| Crystal | Symmetry | Case | Method | Remark | Result |
|---|---|---|---|---|---|
| YCo2P2 | I4/mmm | - | r2SCAN meta-GGA | - | shear modulus 110 GPa; Young's modulus 267 GPa; Poisson ratio 0.21; density 6.50 g/cm³; hydrostatic bulk modulus 155 GPa; universal anisotropy index 0.14 |
| BiBO3 | P21/c | P substituting for O (site 1 of 3), 1 in 24 | PBEsol+D3(BJ) | - | theoretical widest gap near the Fermi level 2.054 eV; theoretical gap between filled and empty levels 0.477 eV |
| perovskite CaZrS3 | Pnma, orthorhombic | hydrogen interstitial defect | DD-RSH-CAM | further charges may be stable | transition level above valence band (+1/-1) 2.12 eV; transition level below conduction band (+1/-1) 0.10 eV |
| Sn3 Ti3 V2 | P63/mcm, hexagonal | - | r2SCAN meta-GGA | - | formation energy -0.29 eV per atom |
| ScRhZn2 | I4/mmm | - | r2SCAN meta-GGA | - | mean interband ε2 from 800 to 2500 nm 8.2 |
| Ba3 Ni2 | P-6m2, hexagonal | - | r2SCAN meta-GGA | - | formation energy 0.03 eV per atom |
| Fe2 O9 Pb1 Sr3 | P-3m1, trigonal | - | GGA-PBEsol | doubtful: it relaxed to a cell whose proportions differ from the given one's by over 8% | lowest optical phonon at the zone centre (negative if imaginary) -66.68 cm⁻¹ |
| C8H11N9O5 | P21/m | - | r²SCAN+rVV10 shifted to the HSE06 gap | - | onset of direct absorption at 1 per μm 3.10 eV; theoretical onset above band gap 0.12 eV; onset of direct absorption at 10 per μm 3.28 eV; direct absorption at 589 nm 0.00 per μm; efficiency of an ideal solar cell 0.5 μm thick by direct absorption 3.1 % |
| Au1 Ba1 P1 | I-4m2, tetragonal | - | r2SCAN meta-GGA | - | lowest optical phonon at the zone centre (negative if imaginary) 43.92 cm⁻¹ |
| Ba1 Ca4 Sr8 | I4/m, tetragonal | (100) face, film thickness 7.4 Å | r2SCAN meta-GGA | - | mean distance to the nearest neighbour 4.036 Å; distance between the film's outermost nuclei 6.830 Å; shortest distance between two atoms 3.988 Å |
| In2Rh3O8 | C2/m | - | r2SCAN meta-GGA | - | mean Bader basin volume (In) 13.3 Å³; mean Bader basin volume (Rh) 11.2 Å³; mean Bader basin volume (O) 11.8 Å³ |
| Ir5 W3 | Amm2, orthorhombic | - | r2SCAN meta-GGA | - | volume 14.7 Å³ per atom |